DFT results

- ZrNF (F-43m, #216): vdW-DF-C09 unit cell volume (Z = 4) 138.5 Å³, volume per atom 11.54 Å³